DFT results

We ran r2SCAN meta-GGA on tetragonal W₁₀GeSi₅ [I422] and found that its formation energy from the elements is -0.08 eV per atom.

When hexagonal Co₂SrSi [P6₃/mmc] is calculated with r2SCAN meta-GGA, the Co 3d orbital occupancy per atom is 7.9, the normalized first moment of the occupied Co 3d projected density of states about EF is -2.55 eV, the Si 3p orbital occupancy per atom is 3.6 and the normalized first moment of the occupied Si 3p projected density of states about EF is -3.30 eV.

We ran r2SCAN meta-GGA on hexagonal AlRbSiO₄ [P6₃] and found that its convex hull distance ΔE_hull is 0.0 meV/atom, its E_coh is 5.93 eV per atom and its calculated density is 3.21 g/cc. Measurements on AlRbSiO4 (Pna21) find a density of 3.14 g/cm³.

When La4Te3 [C2/m] is calculated with r2SCAN+rVV10, the magnetic moment is 0.00 μB per atom.

We ran r2SCAN meta-GGA on monoclinic Sr₂TiO₄ (strontium orthotitanate) [P2₁/c] and found that its calculated Eg (direct) is 4.93 eV.

When cubic Rh₆Fe₂B [Fm3̄m] is calculated with r2SCAN meta-GGA, the magnetic moment is 1.02 μB per atom.

When monoclinic SnGa₃Ag [P2₁/m] is calculated with r2SCAN meta-GGA, the Sn 5s orbital occupancy per atom is 1.4, the normalized first moment of the occupied Sn 5s projected density of states about EF is -6.92 eV, the Sn 5p orbital occupancy per atom is 2.3 and the normalized first moment of the occupied Sn 5p projected density of states about EF is -3.22 eV.

We ran r2SCAN+rVV10 with HSE06 band edges on Mg on the Al site in tetragonal SnAlCuSe₄ [I4̄] (under the most favorable growth conditions for the defect) and found that its formation energy (charge 0, Fermi level at VBM) is 1.38 eV and its formation energy (charge -1, Fermi level at VBM) is 1.45 eV.

When BaCa5Ga2O2 [I4/mmm] is calculated with SevenNet-l3i5 (machine-learned potential), the V/N is 23.8 Å^3/atom.

We ran r2SCAN meta-GGA on triclinic WNb₆Ta₂ [P1̄] and found that its shear modulus G is 43.8 GPa, its Young's modulus is 122 GPa, its ν is 0.39, its calculated density is 11.5 g/cc, its B is 193 GPa and its universal anisotropy is 0.57.

We ran r2SCAN meta-GGA on orthorhombic Ir₅RuNb₂ [Pbam] and found that its N(EF) is 0.48 per eV per atom.

When a dilute Ge dopant in cubic Ta₄C₃N [Pm3̄m] is calculated with r2SCAN meta-GGA (remark: it replaces Ta; with a chemical potential of -1.38 eV for the replaced atom), the ΔH_sol (elemental solute reference) is 2.80 eV.